Simulation summary

With r2SCAN with HSE06 band edges, we obtain for interstitial N in Al7BN8 (space group Cm) (in the growth that favours it most) (remark: further charges may be stable) a charge-state +1 formation energy (E_F at the VB maximum) of 2.31 eV, a charge-state 0 formation energy (E_F at the VB maximum) of 3.75 eV, a charge-state -1 formation energy (E_F at the VB maximum) of 6.41 eV and a charge-state -2 formation energy (E_F at the VB maximum) of 10.80 eV.
With r2SCAN+rVV10 with HSE06 band edges, we obtain for fluorine incorporated on the selenium sublattice in rhombohedral GaCdSbSe (space group R3m) (in the growth regime where the defect forms most readily) a charge-state +1 formation energy (E_F at the VB maximum) of 0.80 eV, a charge-state 0 formation energy (E_F at the VB maximum) of 1.65 eV, a charge-state -1 formation energy (E_F at the VB maximum) of 2.11 eV and a charge-state -2 formation energy (E_F at the VB maximum) of 3.81 eV.
Calculations on a vacancy on the germanium sublattice in tetragonal In2CdGeAs4 (space group I-42m) (in the growth regime where the defect forms most readily) with r2SCAN+rVV10 with HSE06 band edges yield a charge-state +2 formation energy (E_F at the VB maximum) of 1.70 eV, a charge-state +1 formation energy (E_F at the VB maximum) of 2.05 eV, a charge-state 0 formation energy (E_F at the VB maximum) of 1.85 eV and a charge-state -1 formation energy (E_F at the VB maximum) of 2.87 eV.
With r2SCAN with HSE06 band edges, we obtain for a vacancy on the tin sublattice in stannite SnCdCu2Se4 (in the growth regime where the defect forms most readily) a charge-state +2 formation energy (E_F at the VB maximum) of 2.24 eV and a charge-state +1 formation energy (E_F at the VB maximum) of 2.57 eV.